DFT results

Calculations on Ba2Ta5Nb10O32 (R3) with r2SCAN meta-GGA yield a B_0 of 142 GPa.

Calculations on Cu₈Ga₂Si (C2/m) with r2SCAN meta-GGA yield a B_0 of 151 GPa.

Calculations on Pd₈Al₂S (C2/m) with r2SCAN meta-GGA yield a B_0 of 157 GPa.

Calculations on Sc₄Mg₅Zr (P4/mmm) with r2SCAN meta-GGA yield a B_0 of 56 GPa.

With r2SCAN meta-GGA, we obtain for Mg₄Au₅Al (P4/mmm) a B_0 of 99 GPa.

With r2SCAN+rVV10, we obtain for CuCrTe₄ (P2/m) a B_0 of 37 GPa.

Calculations on Y₄PdCd (F4̄3m) with r2SCAN meta-GGA yield a B_0 of 59 GPa.

With r2SCAN meta-GGA, we obtain for BSO₄F (P3) a B_0 of 28 GPa.

With PET-MAD-S 1.6 (machine-learned potential), we obtain for CaCu2SeS (C2/m) a B_0 of 72 GPa.

Calculations on Ti3SnO8 (Immm) with r2SCAN meta-GGA yield a B_0 of 228 GPa.